Simulation summary

With PET-OMAD-S+D3(BJ) (machine-learned potential), we obtain for a sheet of SnZnTe2 (P63mc) (2 layers) an energy of cleavage of 0.61 J/m^2.